Simulation summary

At the WC level, tetragonal PbRb2Br2I2 (I4/mmm) shows an elastic constant C44 of -0.90 GPa.

At the DFT-r2SCAN level, GeV4S8 (F-43m) shows a magnetic moment of 0.00 μB/atom.